Computed values

Task: estimate the r²SCAN+rVV10 result for InCdBr₃ (Pnma, No. 62).
Answer: magnetic moment 0.00 μB per formula unit

Task: estimate the PBE+U result for CrNiKF₆ (Imma, No. 74).
Answer: net magnetisation 0.00 μB per formula unit

Task: estimate the r²SCAN+rVV10 result for AgBI4 (Aea2).
Answer: net magnetic moment per f.u. 0.00 μ_B

Task: estimate the r²SCAN+rVV10 result for SnPtS₂ (C2/c, No. 15).
Answer: total magnetic moment 0.00 μB per formula unit

Q: What does r²SCAN give for Al₃ScO₆ (Pbca, No. 61)?
A: The net magnetic moment is 0.00 μB/formula unit.

Q: What does r²SCAN+rVV10 give for MoB₂S₄ (P3̄m1, No. 164)?
A: The total spin moment is 0.00 μB/formula unit.

Task: estimate the HISS result for SnFeMn₂ (F4̄3m, No. 216) (remark: another spin order may be lower).
Answer: net moment 10.78 μB/formula unit

Q: What does DFT-LDA give for VW₂S₅Te (P3m1, No. 156)?
A: The net magnetic moment is 0.40 μB/formula unit.

Q: What does r²SCAN+rVV10 give for Ru₃MgSb₃ (P2/m, No. 10)?
A: The net moment per formula unit is 0.00 μB.

Q: What does r²SCAN give for zinc orthoborate (R3̄c, No. 167)?
A: The net moment is 0.00 μB/formula unit.

Q: What does r²SCAN+D4 give for NbTaSe (P4/nmm, No. 129)?
A: The net moment per formula unit is 0.00 μB.

Task: estimate the r²SCAN+U result for Fe₂K₄Fr₂O₅ (C2/m, No. 12).
Answer: total magnetic moment 0.00 μB/formula unit

Task: estimate the PBE+U result for BaAgFeF6 (P-31c) (remark: another spin order may be lower).
Answer: magnetic moment 5.00 μB/formula unit

Task: estimate the r²SCAN+rVV10 result for SmTl₅Te₄ (P1̄, No. 2) (remark: 4f moments left out).
Answer: net moment per formula unit 0.00 μB

Q: What does r²SCAN+U give for FeHfP₂O₈ (C2/m, No. 12)?
A: The net magnetic moment per f.u. is 4.00 μ_B.

Q: What does r²SCAN+rVV10 give for Rb2Hg2PdI8 (C2/m)?
A: The magnetic moment is 0.00 μB/formula unit.